First-principles data

In2SnBi (space group P4mm); r2SCAN+rVV10; total magnetic moment: 0.00 μB per formula unit
BiSnAuNi (space group No. 156); DFT (r2SCAN); total magnetic moment: 0.00 μB per formula unit